DFT-r2SCAN gives tetragonal V-Ru compound V₇Ru (space group I4/mmm) a unit cell volume (Z = 2) of 210.6 Å³ and a volume per atom of 13.16 Å³.